r2SCAN gives OsCs2I6 (I4/mmm, no. 139) a net magnetic moment of 0.00 μB/formula unit. r2SCAN predicts that SnZnF4 (P-1, no. 2) has a net magnetic moment of 0.00 μB/formula unit. r2SCAN+rVV10 predicts that K3AsI (P63/mmc) has a net magnetic moment of 0.00 μB/formula unit. PBEsol+SOC gives Ni4Rh (I4/m) a net magnetic moment of 3.46 μB/formula unit. r2SCAN gives Al5Pt (Cmmm, no. 65) a net magnetic moment of 0.00 μB/formula unit. v2-sregTM predicts that SrCrO2 (P4/mmm) (remark: not the ground state) has a net magnetic moment of 2.96 μB/formula unit. r2SCAN gives Mn3GeN (Pm-3m, no. 221) a net magnetic moment of 3.61 μB/formula unit. r2SCAN gives Cu4TiSc3 (P4/mmm, no. 123) a net magnetic moment of 0.00 μB/formula unit. r2SCAN+U+rVV10 predicts that PuCu5Br12 (C2/m, no. 12) has a net magnetic moment of 6.99 μB/formula unit. WC predicts that Ti2YLaO6 (Pm, no. 6) (remark: another spin order may be lower) has a net magnetic moment of 2.00 μB/formula unit. r2SCAN gives Be2NaRbF6 (I4/mmm, no. 139) a net magnetic moment of 0.00 μB/formula unit. r2SCAN gives La4CuO7 (C2/m) a net magnetic moment of 0.00 μB/formula unit. HSEsol predicts that SnAgNaSe2 (P-3m1, no. 164) has a net magnetic moment of 0.2 μB/formula unit. optPBE-vdW predicts that TiBr2Cl (Ama2, no. 40) has a net magnetic moment of 0.16 μB/formula unit. revPBE+D3 gives TiN a net magnetic moment of 0.00 μB/formula unit. r2SCAN gives IrSr2O5 (Pnma, no. 62) a net magnetic moment of 0.00 μB/formula unit. r2SCAN gives GaIr2 (C2/m, no. 12) a net magnetic moment of 0.00 μB/formula unit. PBEsol+SOC predicts that AgNi4 (R-3m, no. 166) (remark: another spin order may be lower) has a net magnetic moment of 2.29 μB/formula unit. r2SCAN+rVV10 predicts that In2CdPbTe4 (I222, no. 23) has a net magnetic moment of 0.00 μB/formula unit. rev-vdW-DF2 predicts that GeICl2 (C2/m, no. 12) has a net magnetic moment of 0.00 μB/formula unit. rVV10 predicts that TiB (Pnma, no. 62) has a net magnetic moment of 0.00 μB/formula unit. r2SCAN gives Zr5C4 (P-1, no. 2) a net magnetic moment of 0.00 μB/formula unit. r2SCAN+U gives VPdKF6 (R3, no. 146) a net magnetic moment of 0.00 μB/formula unit. r2SCAN predicts that Zn4B6O13 (I-43m, no. 217) has a net magnetic moment of 0.00 μB/formula unit.